Computed values

Mn(AsF6)2 (manganese(II) hexafluoroarsenate) in R-3 by r²SCAN+U+rVV10 → volume of the conventional unit cell (hexagonal axes) 553.5 Å³, number of atoms in the cell 45
Ga3PtZr4 in P4/mmm by HSE06 → volume of the conventional unit cell (Z = 1) 147.6 Å³, volume per atom 18.45 Å³
CrMo2W in Imm2 by HSE06 → volume of the conventional unit cell (8 atoms) 116.2 Å³
BeNi2NaAs in P4/nmm by r²SCAN+rVV10 → volume of the conventional unit cell 135.7 Å³, number of formula units Z 2
Al3Ga3N4As2 in Pmm2 by BLYP → volume of the conventional unit cell 184.3 Å³, number of formula units Z 1
Bi2Sc2Sb2Te9 in Cm by r²SCAN+D3(BJ) → volume of the conventional unit cell (Z = 2) 986.8 Å³
GaAlB2O6 in Cc by r2SCAN → volume of the conventional unit cell 433.2 Å³, number of formula units Z 4
RbSrCl3 in I4mm by r²SCAN+rVV10 → volume of the conventional unit cell (Z = 2) 278.6 Å³
Al2In2NPAs2 in Aem2 by PET-OMAD-S (machine-learned potential) → volume of the conventional unit cell (32 atoms) 676.8 Å³
ordered Hg0.5Zn0.5Se0.5Te0.5 in P3m1 by PBEsol → volume of the conventional unit cell (4 atoms) 113.3 Å³
AgCd2AlS4 in Aem2 by SevenNet-0 (machine-learned potential) → volume of the conventional unit cell (32 atoms) 767.8 Å³, volume per atom 23.99 Å³
KPd2Br5 in Fdd2 by r²SCAN+rVV10 → volume of the conventional unit cell (64 atoms) 1877 Å³